Computed values

crystal  symmetry  case  functional  remark  thermopower at 600 K for a doping level of 1e+18 cm⁻³ [μV/K]  thermopower at 600 K for a doping level of 1e+19 cm⁻³ [μV/K]  thermopower at 600 K for a doping level of 1e+20 cm⁻³ [μV/K]  thermopower at 600 K for a doping level of 1e+21 cm⁻³ [μV/K]
KPO3NH3  P21/c  holes  r2SCAN+SOC  The holes are so heavy that they may hop rather than move in bands, which the calculation assumes  837  638  440  238